We ran HSE06 on rhombohedral dipotassium magnesium dicarbonate [R-3m] and found that its high-frequency dielectric constant is 2.43, its real part of the refractive index is 1.56, its birefringence is 0.149, its reflectivity below the band gap is 0.048 and its optical polarizability is 10.2 Å³ per formula unit.

When TiIr2Ga2 [Pmmn] is calculated with r2SCAN, the reflectivity at 450 nm is 49 %, the reflectivity at 550 nm is 51 %, the reflectivity at 633 nm is 54 % and the reflectivity at 650 nm is 54 %.

When orthorhombic sodium sulfocyanate [Pnma] is calculated with HSE06, the enthalpy of formation is -0.37 eV atom⁻¹. In experiments on it, the formation enthalpy is -41.73 kcal/mol, or -0.4524 eV/atom (thiocyanate, 298 K).

We ran SevenNet-l3i5 (machine-learned potential) on orthorhombic Sc2AsSb [Imma] and found that its Voigt–Reuss–Hill shear modulus is 30.37 GPa, its modulus of elasticity (Hill average) is 79.70 GPa, its highest phonon frequency at q = 0 for the cell used in the calculation is 223.1 cm^-1, its energy per atom referenced to the P4/mmm atomic arrangement is -24.43 meV/atom, its Poisson's ratio νH in the Hill approximation is 0.312 and its polycrystalline P-wave velocity is 4.640 km s⁻¹.